{"formula": "K2PaSi3O9", "sg": "P6_3/m", "xc": "r2SCAN meta-GGA", "field gradient Vzz (K) [×10²¹ V/m²]": 2.62, "field gradient's asymmetry (K)": 0.00, "quadrupole coupling size (K) [MHz]": 3.82, "highest NQR line (K) [MHz]": 1.91, "field gradient Vzz (Si) [×10²¹ V/m²]": 2.99, "field gradient's asymmetry (Si)": 0.92}
{"formula": "NbVB4", "sg": "P6/mmm", "xc": "r2SCAN meta-GGA", "field gradient Vzz (Nb) [×10²¹ V/m²]": 5.25, "field gradient's asymmetry (Nb)": 0.00, "quadrupole coupling size (Nb) [MHz]": 40.6, "highest NQR line (Nb) [MHz]": 6.77, "field gradient Vzz (V) [×10²¹ V/m²]": 1.39, "field gradient's asymmetry (V)": 0.00}
{"formula": "KFeCl2F", "sg": "P4/mmm", "xc": "r²SCAN+U", "field gradient Vzz (Cl) [×10²¹ V/m²]": 9.41, "field gradient's asymmetry (Cl)": 0.09, "quadrupole coupling size (Cl) [MHz]": 18.6, "highest NQR line (Cl) [MHz]": 9.31, "field gradient Vzz (F) [×10²¹ V/m²]": 10.4, "field gradient's asymmetry (F)": 0.00}
{"formula": "PdPt6Cu", "sg": "Fm-3m", "xc": "r2SCAN meta-GGA", "field gradient Vzz (Pd) [×10²¹ V/m²]": 0.00, "field gradient Vzz (Cu) [×10²¹ V/m²]": 0.00}
{"formula": "V5W5Cr2", "sg": "C2/m", "xc": "r2SCAN meta-GGA", "field gradient Vzz (Cr) [×10²¹ V/m²]": 0.53, "field gradient's asymmetry (Cr)": 0.25, "quadrupole coupling size (Cr) [MHz]": 1.92, "highest NQR line (Cr) [MHz]": 0.972}
{"formula": "PtCu2Au", "sg": "Pmmm", "xc": "r2SCAN meta-GGA", "field gradient Vzz (Cu) [×10²¹ V/m²]": -0.85, "field gradient's asymmetry (Cu)": 0.62, "quadrupole coupling size (Cu) [MHz]": 4.53, "highest NQR line (Cu) [MHz]": 2.40}
{"formula": "Ba6AuP", "sg": "P-31c", "xc": "r2SCAN meta-GGA", "field gradient Vzz (Ba) [×10²¹ V/m²]": -14.8, "quadrupole coupling size (Ba) [MHz]": 84.4, "highest NQR line (Ba) [MHz]": 42.4, "field gradient's asymmetry (P)": 0.00}
{"formula": "C12H23PSe", "sg": "P-1", "xc": "r²SCAN+rVV10", "field gradient Vzz (P) [×10²¹ V/m²]": 1.79, "field gradient's asymmetry (P)": 0.49, "field gradient Vzz (Se) [×10²¹ V/m²]": 49.3, "field gradient's asymmetry (Se)": 0.07}
{"formula": "Sr2Rh2ZnIn", "sg": "Ibam", "xc": "r2SCAN meta-GGA", "field gradient Vzz (Zn) [×10²¹ V/m²]": 0.56, "field gradient's asymmetry (Zn)": 0.00, "quadrupole coupling size (Zn) [MHz]": 1.67, "highest NQR line (Zn) [MHz]": 0.500, "field gradient Vzz (In) [×10²¹ V/m²]": 2.08, "field gradient's asymmetry (In)": 0.55}
{"formula": "Rb3AlSb2", "sg": "Ibam", "xc": "r²SCAN+rVV10", "field gradient Vzz (Al) [×10²¹ V/m²]": 0.157, "field gradient's asymmetry (Al)": 0.00, "quadrupole coupling size (Al) [MHz]": 0.557, "highest NQR line (Al) [MHz]": 0.167, "field gradient Vzz (Sb) [×10²¹ V/m²]": -17.9, "field gradient's asymmetry (Sb)": 0.27}
{"formula": "Y8NiSe4S3", "sg": "R-3m", "xc": "r2SCAN meta-GGA", "field gradient Vzz (Ni) [×10²¹ V/m²]": -0.49, "field gradient's asymmetry (Ni)": 0.00, "quadrupole coupling size (Ni) [MHz]": 1.94, "highest NQR line (Ni) [MHz]": 0.968, "field gradient Vzz (S) [×10²¹ V/m²]": 1.42, "field gradient's asymmetry (S)": 0.88}
{"formula": "Ag3Te2Cl2", "sg": "C2/m", "xc": "r²SCAN+rVV10", "field gradient Vzz (Te) [×10²¹ V/m²]": 52.5, "field gradient's asymmetry (Te)": 0.48, "field gradient Vzz (Cl) [×10²¹ V/m²]": 4.19, "field gradient's asymmetry (Cl)": 0.35, "quadrupole coupling size (Cl) [MHz]": 8.28, "highest NQR line (Cl) [MHz]": 4.22}